Simulation summary

Calculations on Ir₃RhCr₄ (Pmma) with DFT (r2SCAN) yield a Cr 3d orbital occupancy per atom of 5.0, a centre of gravity of the occupied Cr 3d states with respect to the Fermi energy of -2.09 eV, a Rh 4d orbital occupancy per atom of 8.3, a centre of gravity of the occupied Rh 4d states with respect to the Fermi energy of -2.96 eV, an Ir 5d orbital occupancy per atom of 7.9 and a centre of gravity of the occupied Ir 5d states with respect to the Fermi energy of -3.30 eV.
Calculations on Fᵢ in double perovskite ScNaCs₂F₆ with r2SCAN with HSE06 band edges yield an E_ZPL (electron capture, initial charge 0) of 6.46 eV, a reorganisation energy λ for electron capture by a centre of charge 0 of 1.98 eV, an average vibrational quantum for electron capture by a centre of charge 0 of 53 meV, a HR factor S, lower limit (e⁻ capture, charge state 0) of 37.1 and a PL peak position for radiative electron capture by the 0 charge state of 4.47 eV.
With r2SCAN+rVV10, we obtain for Rb2Ba6Sb5HO (I4/mcm) (at 300 K) an ω at 50% κph accumulation (100 nm grains) of 33 cm-1 and an ω at 90% κph accumulation (100 nm grains) of 83 cm-1.
Calculations on Ni₄Fe₂N (Cmmm) (double counting: fixed, bands: r2scan, kelvin: 600) with r2SCAN+DMFT at 600 K with a fixed double counting, paramagnetic yield a DMFT gap in the paramagnetic phase of 0.0 eV, a largest persistent on-site moment along one axis in the paramagnetic DMFT solution of 2.54 μ_B and a largest DMFT instantaneous on-site magnetic moment (z component) of 2.77 μ_B.
With DFT (PBEsol), we obtain for WTi₃SiB₇ (Cmcm) a bulk modulus B of 272 GPa.
Calculations on Ga₂Ni₄Mg₃ (C2/m) with DFT (r2SCAN) yield an interband contribution to ε2 at 0.5 eV of 83, an interband contribution to ε2 at 0.75 eV of 38, an interband contribution to ε2 at 1 eV of 24, an interband contribution to ε2 at 1.25 eV of 19, an interband contribution to ε2 at 1.5 eV of 16 and an interband contribution to ε2 at 2 eV of 13.
With DFT (r2SCAN), we obtain for BaZrSi3O9 (P-6c2) a Ba 5p orbital occupancy per atom of 5.9, a DOS-weighted average of E − E_VBM over occupied Ba 5p states of -10.40 eV, a Zr 4d orbital occupancy per atom of 1.7, a DOS-weighted average of E − E_VBM over occupied Zr 4d states of -3.23 eV, a Si 3p orbital occupancy per atom of 0.9 and a DOS-weighted average of E − E_VBM over occupied Si 3p states of -4.24 eV.
With DFT (r2SCAN), we obtain for Ti4C3O (R-3m) (remark: −1.54 eV on another face) a DFT-r2SCAN adsorption energy of atomic nitrogen of -0.71 eV.
With PET-OMAD-S (machine-learned potential), we obtain for Zn₄Hg₂S₃Se₃ (P3m1) (uniaxial strain ε = +2% along [0001]) (remark: without LO-TO splitting) an ω_max(Γ) of 318 cm-1.
Calculations on Fm-3m CaO(100) on Pna21 ZnGeN2(010) with r2SCAN+rVV10 yield a work of separation of 0.94 J m⁻², a shortest interatomic distance across the interface of 1.83 angstrom and an interface dipole (ID) of -1.93 eV.
Calculations on conduction electrons in Sc₄Sr₃O₉ (R3) with HSE06 with spin–orbit coupling yield a (PF/τ)_max (300 K) of 8.0 ×10¹⁰ W/(m K² s), a (PF/τ)_max (600 K) of 12 ×10¹⁰ W/(m K² s) and a (PF/τ)_max (900 K) of 12 ×10¹⁰ W/(m K² s).
With r2SCAN+rVV10, we obtain for SnKCsI₄ (I4mm) an electron density-of-states effective mass of 0.79 m₀, a NC (300 K) of 1.8e+19 cm^-3, an energy offset of the second conduction band from the first of 0.00 eV, an effective mass of a hole (m*h) of 0.13 m₀, a hole density-of-states effective mass of 0.52 m₀ and a 300 K effective density of valence-band states NV of 9.4e+18 cm^-3.